{"compound": "BaSr3O8", "space_group": "Pmm2", "system": "+1.12% shear strain between [001] and [100]", "method": "evGW0@r2SCAN", "onset of strong absorption (10 per μm) [eV]": 7.218, "reflectance at 589 nm [%]": 5.258, "refractive index at 589 nm": 1.595, "extinction coefficient at 589 nm": 0.000, "refractive index at 193 nm": 1.793, "extinction coefficient at 193 nm": 0.124}
{"compound": "ZrCu4Zn4", "space_group": "I4/mmm, no. 139", "method": "r2SCAN", "reflectance (450 nm) [%]": 57, "reflectance (550 nm) [%]": 61, "reflectance (633 nm) [%]": 62, "reflectance (650 nm) [%]": 61}
{"compound": "SrAu5Si2", "space_group": "Immm, no. 71", "method": "r2SCAN", "width of hyperbolic range [eV]": 0.00, "mean interband ε2 from 800 to 2500 nm": 30}
{"compound": "Mg2SiSe4", "space_group": "Pnma", "system": "Si vacancy", "method": "r2SCAN with HSE06 band edges", "unpaired electrons (charge -3)": 1, "unpaired electrons (charge -4)": 0.00}